DFT results

- Li2O2 (space group P-6m2, hexagonal), electrons: r²SCAN + SOC Seebeck coefficient S at T = 600 K and doping concentration 1e+18 cm⁻³ -663 μV/K, Seebeck coefficient S at T = 600 K and doping concentration 1e+19 cm⁻³ -465 μV/K, Seebeck coefficient S at T = 600 K and doping concentration 1e+20 cm⁻³ -273 μV/K, Seebeck coefficient S at T = 600 K and doping concentration 1e+21 cm⁻³ -119 μV/K
- YCuO3 (space group Pbcm), electrons: HSE06 + SOC Seebeck coefficient S at T = 600 K and doping concentration 1e+18 cm⁻³ -810 μV/K, Seebeck coefficient S at T = 600 K and doping concentration 1e+19 cm⁻³ -612 μV/K, Seebeck coefficient S at T = 600 K and doping concentration 1e+20 cm⁻³ -414 μV/K, Seebeck coefficient S at T = 600 K and doping concentration 1e+21 cm⁻³ -225 μV/K
- In7AlAs8 (space group F-43m), holes: HSE06 + SOC Seebeck coefficient S at T = 600 K and doping concentration 1e+18 cm⁻³ 560 μV/K, Seebeck coefficient S at T = 600 K and doping concentration 1e+19 cm⁻³ 367 μV/K, Seebeck coefficient S at T = 600 K and doping concentration 1e+20 cm⁻³ 187 μV/K, Seebeck coefficient S at T = 600 K and doping concentration 1e+21 cm⁻³ 73 μV/K
- rock-salt KH, electrons: HSE06 + SOC Seebeck coefficient S at T = 600 K and doping concentration 1e+18 cm⁻³ -626 μV/K, Seebeck coefficient S at T = 600 K and doping concentration 1e+19 cm⁻³ -428 μV/K, Seebeck coefficient S at T = 600 K and doping concentration 1e+20 cm⁻³ -236 μV/K, Seebeck coefficient S at T = 600 K and doping concentration 1e+21 cm⁻³ -81 μV/K
- InGa7N8 (space group Cm, monoclinic), holes: r²SCAN + SOC Seebeck coefficient S at T = 600 K and doping concentration 1e+18 cm⁻³ 719 μV/K, Seebeck coefficient S at T = 600 K and doping concentration 1e+19 cm⁻³ 521 μV/K, Seebeck coefficient S at T = 600 K and doping concentration 1e+20 cm⁻³ 326 μV/K, Seebeck coefficient S at T = 600 K and doping concentration 1e+21 cm⁻³ 148 μV/K
- SrAu2SnS4 (space group I222), holes: r²SCAN + SOC (remark: The undoped crystal's own electrons and holes change the coefficient by 10 μV/K or more up to 10¹⁸ per cm³ at 900 K, and the second set's often at heavier doping and lower temperature too. Those values hang on the gap, and on giving electrons and holes the same relaxation time. r2SCAN usually makes a gap too narrow. HSE06 gives these bands a gap of 1.50 eV) Seebeck coefficient S at T = 600 K and doping concentration 1e+18 cm⁻³ 540 μV/K, Seebeck coefficient S at T = 600 K and doping concentration 1e+19 cm⁻³ 344 μV/K, Seebeck coefficient S at T = 600 K and doping concentration 1e+20 cm⁻³ 159 μV/K, Seebeck coefficient S at T = 600 K and doping concentration 1e+21 cm⁻³ 38 μV/K
- Ca4TiN4 (space group P-1, triclinic), electrons: r²SCAN + SOC Seebeck coefficient S at T = 600 K and doping concentration 1e+18 cm⁻³ -518 μV/K, Seebeck coefficient S at T = 600 K and doping concentration 1e+19 cm⁻³ -322 μV/K, Seebeck coefficient S at T = 600 K and doping concentration 1e+20 cm⁻³ -146 μV/K, Seebeck coefficient S at T = 600 K and doping concentration 1e+21 cm⁻³ -65 μV/K
- HfZr2Pt4Sb4 (space group I-42m, tetragonal), holes: HSE06 + SOC Seebeck coefficient S at T = 600 K and doping concentration 1e+18 cm⁻³ 638 μV/K, Seebeck coefficient S at T = 600 K and doping concentration 1e+19 cm⁻³ 441 μV/K, Seebeck coefficient S at T = 600 K and doping concentration 1e+20 cm⁻³ 253 μV/K, Seebeck coefficient S at T = 600 K and doping concentration 1e+21 cm⁻³ 100 μV/K
- ZnBe3O4 (space group I-42m, tetragonal), electrons: HSE06 + SOC Seebeck coefficient S at T = 600 K and doping concentration 1e+18 cm⁻³ -480 μV/K, Seebeck coefficient S at T = 600 K and doping concentration 1e+19 cm⁻³ -285 μV/K, Seebeck coefficient S at T = 600 K and doping concentration 1e+20 cm⁻³ -114 μV/K
- Cu4TiS4 (space group I-42m, tetragonal), holes: r²SCAN + SOC Seebeck coefficient S at T = 600 K and doping concentration 1e+18 cm⁻³ 793 μV/K, Seebeck coefficient S at T = 600 K and doping concentration 1e+19 cm⁻³ 595 μV/K, Seebeck coefficient S at T = 600 K and doping concentration 1e+20 cm⁻³ 397 μV/K, Seebeck coefficient S at T = 600 K and doping concentration 1e+21 cm⁻³ 208 μV/K
- Ba2ZrSnO6 (space group Fm-3m, cubic), holes: r²SCAN + SOC Seebeck coefficient S at T = 600 K and doping concentration 1e+18 cm⁻³ 810 μV/K, Seebeck coefficient S at T = 600 K and doping concentration 1e+19 cm⁻³ 612 μV/K, Seebeck coefficient S at T = 600 K and doping concentration 1e+20 cm⁻³ 414 μV/K, Seebeck coefficient S at T = 600 K and doping concentration 1e+21 cm⁻³ 217 μV/K
- Sb2O2(SO4) (space group P21212), holes: r²SCAN + SOC Seebeck coefficient S at T = 600 K and doping concentration 1e+18 cm⁻³ 763 μV/K, Seebeck coefficient S at T = 600 K and doping concentration 1e+19 cm⁻³ 564 μV/K, Seebeck coefficient S at T = 600 K and doping concentration 1e+20 cm⁻³ 366 μV/K, Seebeck coefficient S at T = 600 K and doping concentration 1e+21 cm⁻³ 168 μV/K
- Sr3SnTe4 (space group P4/mmm), electrons: HSE06 + SOC Seebeck coefficient S at T = 600 K and doping concentration 1e+18 cm⁻³ -494 μV/K, Seebeck coefficient S at T = 600 K and doping concentration 1e+19 cm⁻³ -299 μV/K, Seebeck coefficient S at T = 600 K and doping concentration 1e+20 cm⁻³ -136 μV/K, Seebeck coefficient S at T = 600 K and doping concentration 1e+21 cm⁻³ -65 μV/K
- La4Se7S (space group P1, triclinic), holes: r²SCAN + SOC (remark: The undoped crystal's own electrons and holes change the coefficient by 10 μV/K or more up to 10¹⁹ per cm³ at 600 K and up to 10¹⁹ at 900 K, and the second set's often at heavier doping and lower temperature too. Those values hang on the gap, and on giving electrons and holes the same relaxation time. r2SCAN usually makes a gap too narrow) Seebeck coefficient S at T = 600 K and doping concentration 1e+18 cm⁻³ 299 μV/K, Seebeck coefficient S at T = 600 K and doping concentration 1e+19 cm⁻³ 399 μV/K, Seebeck coefficient S at T = 600 K and doping concentration 1e+20 cm⁻³ 220 μV/K, Seebeck coefficient S at T = 600 K and doping concentration 1e+21 cm⁻³ 47 μV/K
- Sr3Sc(BO3)3 (space group R-3, rhombohedral), holes: r²SCAN + SOC (remark: The holes are so heavy that they may hop rather than move in bands, which the calculation assumes) Seebeck coefficient S at T = 600 K and doping concentration 1e+18 cm⁻³ 810 μV/K, Seebeck coefficient S at T = 600 K and doping concentration 1e+19 cm⁻³ 612 μV/K, Seebeck coefficient S at T = 600 K and doping concentration 1e+20 cm⁻³ 413 μV/K, Seebeck coefficient S at T = 600 K and doping concentration 1e+21 cm⁻³ 212 μV/K
- Nb3S5 (space group P1, triclinic), electrons: r²SCAN + SOC (remark: The undoped crystal's own electrons and holes change the coefficient by 10 μV/K or more up to 10²⁰ per cm³ at 300 K, up to 10²¹ at 600 K and up to 10²¹ at 900 K, and the second set's often at heavier doping and lower temperature too. Those values, of which some even have their sign reversed, hang on the overlap, and on giving electrons and holes the same relaxation time. r2SCAN can close a real gap. HSE06 gives these bands no gap) Seebeck coefficient S at T = 600 K and doping concentration 1e+18 cm⁻³ 23 μV/K, Seebeck coefficient S at T = 600 K and doping concentration 1e+19 cm⁻³ 20 μV/K, Seebeck coefficient S at T = 600 K and doping concentration 1e+20 cm⁻³ -12 μV/K, Seebeck coefficient S at T = 600 K and doping concentration 1e+21 cm⁻³ -56 μV/K
- tetradymite-type Bi2Te2Se, holes: HSE06 + SOC Seebeck coefficient S at T = 600 K and doping concentration 1e+18 cm⁻³ 18 μV/K, Seebeck coefficient S at T = 600 K and doping concentration 1e+19 cm⁻³ 290 μV/K, Seebeck coefficient S at T = 600 K and doping concentration 1e+20 cm⁻³ 206 μV/K, Seebeck coefficient S at T = 600 K and doping concentration 1e+21 cm⁻³ 68 μV/K
- SrCu2F8 (space group I422, tetragonal), electrons: r²SCAN + SOC (remark: The electrons are so heavy that they may hop rather than move in bands, which the calculation assumes) Seebeck coefficient S at T = 600 K and doping concentration 1e+18 cm⁻³ -816 μV/K, Seebeck coefficient S at T = 600 K and doping concentration 1e+19 cm⁻³ -618 μV/K, Seebeck coefficient S at T = 600 K and doping concentration 1e+20 cm⁻³ -419 μV/K, Seebeck coefficient S at T = 600 K and doping concentration 1e+21 cm⁻³ -221 μV/K
- Be2GeSiN4 (space group I-4, tetragonal), holes: HSE06 + SOC Seebeck coefficient S at T = 600 K and doping concentration 1e+18 cm⁻³ 735 μV/K, Seebeck coefficient S at T = 600 K and doping concentration 1e+19 cm⁻³ 537 μV/K, Seebeck coefficient S at T = 600 K and doping concentration 1e+20 cm⁻³ 342 μV/K, Seebeck coefficient S at T = 600 K and doping concentration 1e+21 cm⁻³ 166 μV/K
- Sr2Ta2O7 (space group Cmcm), holes: HSE06 + SOC Seebeck coefficient S at T = 600 K and doping concentration 1e+18 cm⁻³ 759 μV/K, Seebeck coefficient S at T = 600 K and doping concentration 1e+19 cm⁻³ 561 μV/K, Seebeck coefficient S at T = 600 K and doping concentration 1e+20 cm⁻³ 364 μV/K, Seebeck coefficient S at T = 600 K and doping concentration 1e+21 cm⁻³ 180 μV/K
- K3VO(CO3)(O2)2 (space group Cm, monoclinic), electrons: HSE06 + SOC (remark: The electrons are so heavy that they may hop rather than move in bands, which the calculation assumes) Seebeck coefficient S at T = 600 K and doping concentration 1e+18 cm⁻³ -777 μV/K, Seebeck coefficient S at T = 600 K and doping concentration 1e+19 cm⁻³ -579 μV/K, Seebeck coefficient S at T = 600 K and doping concentration 1e+20 cm⁻³ -380 μV/K, Seebeck coefficient S at T = 600 K and doping concentration 1e+21 cm⁻³ -176 μV/K
- CuBS2 (space group I-42d), holes: HSE06 + SOC Seebeck coefficient S at T = 600 K and doping concentration 1e+18 cm⁻³ 666 μV/K, Seebeck coefficient S at T = 600 K and doping concentration 1e+19 cm⁻³ 470 μV/K, Seebeck coefficient S at T = 600 K and doping concentration 1e+20 cm⁻³ 290 μV/K, Seebeck coefficient S at T = 600 K and doping concentration 1e+21 cm⁻³ 156 μV/K
- Mg4Se3S (space group Pm-3m, cubic), electrons: HSE06 + SOC Seebeck coefficient S at T = 600 K and doping concentration 1e+18 cm⁻³ -453 μV/K, Seebeck coefficient S at T = 600 K and doping concentration 1e+19 cm⁻³ -264 μV/K, Seebeck coefficient S at T = 600 K and doping concentration 1e+20 cm⁻³ -130 μV/K
- half-Heusler ZrPdSn, holes: HSE06 + SOC Seebeck coefficient S at T = 600 K and doping concentration 1e+18 cm⁻³ 484 μV/K, Seebeck coefficient S at T = 600 K and doping concentration 1e+19 cm⁻³ 455 μV/K, Seebeck coefficient S at T = 600 K and doping concentration 1e+20 cm⁻³ 265 μV/K, Seebeck coefficient S at T = 600 K and doping concentration 1e+21 cm⁻³ 104 μV/K